{"formula": "Gd3Pd2Rh4In3", "sg": "Imm2", "xc": "MVS", "total magnetic moment per atom [μB/atom]": 1.82}
{"formula": "layered perovskite Sr2RuO4", "sg": "I4/mmm", "xc": "r²SCAN", "remark": "the magnetic order is undecided", "total magnetic moment per atom [μB/atom]": 0.29}